Calculated properties

Calculations on Pt2Ge5 (C2/c) with r2SCAN yield a mean interband ε2 from 800 to 2500 nm of 40.

With r2SCAN, we obtain for Zn4AgTi (P4/mmm) a mean interband ε2 from 800 to 2500 nm of 33.

With r2SCAN, we obtain for PdHfAs (I4/mmm) a mean interband ε2 from 800 to 2500 nm of 27.

Calculations on Ru2SrP2 (I4/mmm) with r2SCAN yield a mean interband ε2 from 800 to 2500 nm of 11.

With r2SCAN, we obtain for BiZn3Ba3 (P63/m) a mean interband ε2 from 800 to 2500 nm of 20.

With r2SCAN, we obtain for Ga3Nb2 (P4/m) a mean interband ε2 from 800 to 2500 nm of 34.

Calculations on HfRu2Zn (P4/mmm) with r2SCAN yield a mean interband ε2 from 800 to 2500 nm of 35.

Calculations on RhCrTa2 (P4/mmm) with r2SCAN yield a mean interband ε2 from 800 to 2500 nm of 37.

Calculations on ZnAu8Pd2 (C2/m) with r2SCAN yield a mean interband ε2 from 800 to 2500 nm of 14.

Calculations on In2Pt3Pd2 (C2/m) with r2SCAN yield a mean interband ε2 from 800 to 2500 nm of 33.

Calculations on Pd2SmGe (Pnma) with r2SCAN yield a mean interband ε2 from 800 to 2500 nm of 32.

With r2SCAN+rVV10, we obtain for Ac2Ni2I (P-6m2) a mean interband ε2 from 800 to 2500 nm of 18.

With r2SCAN, we obtain for NiCa3Sr (Pm-3m) a mean interband ε2 from 800 to 2500 nm of 24.

Calculations on Ti2SiAs3 (P-4m2) with r2SCAN yield a mean interband ε2 from 800 to 2500 nm of 20.

With r2SCAN, we obtain for Co2Ga (I4/mmm) a mean interband ε2 from 800 to 2500 nm of 19.

With r2SCAN, we obtain for Ru6MgAs4 (P-6m2) a mean interband ε2 from 800 to 2500 nm of 40.

With r2SCAN, we obtain for RuW2B2 (P4/mnc) a mean interband ε2 from 800 to 2500 nm of 58.

With r2SCAN, we obtain for Ti4C2As (Cmcm) a mean interband ε2 from 800 to 2500 nm of 35.

Calculations on Cu2Pd9Sb (P4/mmm) with r2SCAN yield a mean interband ε2 from 800 to 2500 nm of 67.

With r2SCAN, we obtain for Ir3RuTi4 (Fmmm) a mean interband ε2 from 800 to 2500 nm of 18.

With r2SCAN, we obtain for InTiY2N (P4/mmm) a mean interband ε2 from 800 to 2500 nm of 20.

With r2SCAN, we obtain for IrYSi (P21/c) a mean interband ε2 from 800 to 2500 nm of 21.

Calculations on Ta2Rh5Pt (Pbam) with r2SCAN yield a mean interband ε2 from 800 to 2500 nm of 27.

With r2SCAN, we obtain for Nb4NiP (P4/mcc) a mean interband ε2 from 800 to 2500 nm of 51.